Computed values

When a two-dimensional crystal of SrBrI is calculated with SevenNet-l3i5 (machine-learned potential), the mean in-plane stiffness (2D Young's modulus) is 12.79 N/m.